Computed values

crystal	space group	method	result
CN$_5$V$_6$	No. 10	DFT-PBEsol	unit cell volume (12 atoms) 102.0 Å³
Ba$_2$O$_6$SnTi	No. 123	rigid-ion Morse (force field)	unit cell volume (10 atoms) 134.2 Å³
C$_{14}$H$_{40}$N$_{12}$O$_{12}$Pt$_2$	No. 2	r2SCAN+rVV10	unit cell volume (80 atoms) 660.8 Å³
La8P4Se2S	C2/m	MACE-MPA-0 (machine-learned potential)	unit cell volume 870.1 Å³; number of atoms in the cell 30